{"compound": "AgY3", "space_group": "Pnma, no. 62", "method": "DFT (r2SCAN)", "bulk modulus [GPa]": 47}
{"compound": "In3Al2P5", "space_group": "R3m", "method": "PET-OMat-S (machine-learned potential)", "bulk modulus [GPa]": 67}
{"compound": "NbHfS2Te2", "space_group": "P3m1, no. 156", "method": "r2SCAN+rVV10", "bulk modulus [GPa]": 34}
{"compound": "CuNiYLa", "space_group": "Amm2, no. 38", "method": "DFT (r2SCAN)", "bulk modulus [GPa]": 60}
{"compound": "V2OF8", "space_group": "P-1, no. 2", "method": "r2SCAN+U+rVV10", "bulk modulus [GPa]": 21}
{"compound": "Mn4SbAs3", "space_group": "P-6m2, no. 187", "method": "DFT (r2SCAN)", "bulk modulus [GPa]": 63}
{"compound": "MoMnC", "space_group": "P21/c", "method": "DFT (PBEsol)", "bulk modulus [GPa]": 244}
{"compound": "TlLiBr4", "space_group": "I-4, no. 82", "method": "r2SCAN+rVV10", "bulk modulus [GPa]": 12}